First-principles data

At the r²SCAN+rVV10 level, InGeHSe₄ [P2] shows a unit cell volume of 351.4 Å³ and a number of formula units Z of 2. At the r²SCAN+rVV10 level, Be2ScAlTe5 [P3m1] shows a unit cell volume of 242.8 Å³, a number of atoms in the cell of 9 and a volume per atom of 26.98 Å³. According to MACE-MPA-0 (machine-learned potential), Tl (elemental thallium) [Im3̄m] has a unit cell volume of 63.37 Å³ and a number of atoms in the cell of 2. At the r²SCAN level, Ca3Ir2PtSn3 [P-62m] shows a unit cell volume of 194.7 Å³ and a number of formula units Z of 1. At the PET-MAD-S 1.6 (machine-learned potential) level, CdZnS2 [P-4m2] shows a unit cell volume of 89.17 Å³ and a number of atoms in the cell of 4. At the r²SCAN+rVV10 level, BaPdGe₂ [Pmmn] shows a unit cell volume (Z = 2) of 190.5 Å³ and a volume per atom of 23.81 Å³. According to GGA-PBEsol, ZrNbSi₂ [P2₁/m] has a unit cell volume of 129.3 Å³, a number of atoms in the cell of 8 and a volume per atom of 16.16 Å³. At the HSE level, ilmenite TiNiO3 [R-3] (remark: not the ground state) shows a unit cell volume (hexagonal axes, Z = 6) of 301.2 Å³ and a volume per atom of 10.04 Å³. At the optB86b-vdW level, Rb2AgBiF6 [Fm-3m] shows a unit cell volume (Z = 4) of 800.4 Å³. According to GGA-PBEsol, Cr₆N [P3̄1m] has a unit cell volume of 73.75 Å³ and a number of formula units Z of 1. According to SevenNet-l3i5 (machine-learned potential), NaInO₂ (sodium indate) [R3̄m] has a unit cell volume (hexagonal axes) of 155.4 Å³ and a number of formula units Z of 3. At the r²SCAN level, AgGe2O2(AsO4) [C2/c] shows a unit cell volume (Z = 4) of 534.8 Å³. According to PET-OMAD-S (machine-learned potential), TaWMo₂N₄ [Pmm2] has a unit cell volume (Z = 1) of 81.06 Å³. According to r²SCAN, La₃NiSn₂ [Pnma] has a unit cell volume of 718.3 Å³ and a number of atoms in the cell of 24. According to r²SCAN+rVV10, K2Mg2SeS2 [C2/m] has a unit cell volume (14 atoms) of 375.1 Å³ and a volume per atom of 26.79 Å³. According to r²SCAN, CaCoTi(PO₄)₃ [R3c] has a unit cell volume (hexagonal axes, 108 atoms) of 1372 Å³. According to GGA-PBEsol, Ba₂HfOS₃ [Immm] has a unit cell volume (Z = 2) of 328.6 Å³. At the GGA-PBEsol level, Ir₅SiB₂ [I4/mcm] shows a unit cell volume of 380.5 Å³ and a number of formula units Z of 4. At the PET-OMAD-S (machine-learned potential) level, rock-salt lanthanum monophosphide [Fm3̄m] shows a unit cell volume (8 atoms) of 215.4 Å³. According to revTPSS, LuOsSi₃ [I4mm] (remark: doubtful: the pseudopotential, basis or grid may have caused an error) has a unit cell volume of 159.4 Å³, a number of formula units Z of 2 and a volume per atom of 15.94 Å³. According to r²SCAN+rVV10, K3ScSi2O7 [P63/mmc] has a unit cell volume (Z = 2) of 371.5 Å³. According to r²SCAN, Ca₂GaSi₃ [Imm2] has a unit cell volume of 247.9 Å³ and a number of atoms in the cell of 12. At the r²SCAN level, HfZrWC₂ [R3m] shows a unit cell volume (hexagonal axes, Z = 3) of 205.6 Å³ and a volume per atom of 13.71 Å³. At the r²SCAN+rVV10 level, BaTh₄N₅ [P4/nmm] shows a unit cell volume (Z = 2) of 361.8 Å³. At the r²SCAN level, Sc₂Pt₂In [P3m1] shows a unit cell volume of 200.8 Å³ and a number of formula units Z of 2. At the r²SCAN+rVV10 level, CsZn₄Ga₅Te₃Se₉ [P1] shows a unit cell volume (22 atoms) of 579.3 Å³. According to PET-OMAD-S (machine-learned potential), W₂IrPt [P4/mmm] has a unit cell volume of 59.54 Å³ and a number of formula units Z of 1. At the GGA-PBEsol level, Ba2MnVO6 [Pmm2] shows a unit cell volume (10 atoms) of 120.6 Å³. According to r²SCAN+D3, YSb₃F₁₂ [R3m] has a unit cell volume (hexagonal axes, 48 atoms) of 841.4 Å³. According to r²SCAN+rVV10, (NH₄)₂S₅ [P2₁/c] has a unit cell volume of 765.6 Å³ and a number of atoms in the cell of 60. According to MACE-MPA-0+D3(BJ) (machine-learned potential), Al2Cl2I3Br [P1] has a unit cell volume (8 atoms) of 242.3 Å³. According to PET-MAD-S 1.6 (machine-learned potential), CsBrF₂ [P6₃/mmc] has a unit cell volume of 247.1 Å³ and a number of formula units Z of 2.